First-principles data

DFT-PBEsol predicts that CuAg₅Zn₄Al₂ [Pmm2, orthorhombic] has a unit-cell volume of 180.0 Å³ and a number of formula units Z of 1.
HSEsol predicts that Cs2W3O9(TeO3) [P63] has a unit-cell volume (36 atoms) of 568.1 Å³.
r2SCAN+rVV10 predicts that Rh2SbTe6 [P-3m1] has a unit-cell volume (Z = 1) of 237.4 Å³ and a volume per atom of 26.38 Å³.
PET-OMAD-S (machine-learned potential) gives ordered Ge₀.₅Si₀.₅O₂ [Cmmm, orthorhombic] a unit-cell volume (12 atoms) of 103.4 Å³.
DFT (r2SCAN) predicts that TaNb₃VN₅ [Cm, monoclinic] has a unit-cell volume of 208.7 Å³ and a number of atoms in the cell of 20.
DFT (LDA) predicts that Al₂Si₂TeS [P2/m, monoclinic] has a unit-cell volume (12 atoms) of 281.9 Å³.
r2SCAN+D4 predicts that InGa₃AlN₅ [Imm2, orthorhombic] has a unit-cell volume (20 atoms) of 236.5 Å³.
DFT (r2SCAN) predicts that CuAl₃ [P6₃/mmc, hexagonal] has a unit-cell volume of 123.2 Å³, a number of formula units Z of 2 and a volume per atom of 15.40 Å³.
PET-OMAD-S (machine-learned potential) predicts that rock-salt SnTe has a unit-cell volume of 247.8 Å³, a number of atoms in the cell of 8 and a volume per atom of 30.97 Å³.
r2SCAN+rVV10 gives Pb₄CoCuAg₂N₂ [I4/mmm, tetragonal] a unit-cell volume of 394.9 Å³, a number of formula units Z of 2 and a volume per atom of 19.74 Å³.
DFT (r2SCAN) gives T-YTaO₄ a unit-cell volume (Z = 4) of 296.4 Å³.
MACE-MPA-0 (machine-learned potential) gives V2MoCr [Fm-3m] a unit-cell volume of 215.9 Å³, a number of formula units Z of 4 and a volume per atom of 13.49 Å³.
r2SCAN+U+rVV10 predicts that RbMnSbI6 [P312] has a unit-cell volume (9 atoms) of 393.8 Å³.
DFT (r2SCAN) predicts that Rb₂CuTlF₆ [Fm-3m, cubic] has a unit-cell volume (Z = 4) of 657.9 Å³.
r2SCAN+rVV10 predicts that LaYS₄ [P2₁, monoclinic] has a unit-cell volume of 257.9 Å³ and a number of formula units Z of 2.
DFT (r2SCAN) gives AlBPN [R3m] a unit-cell volume (hexagonal axes, Z = 3) of 137.9 Å³.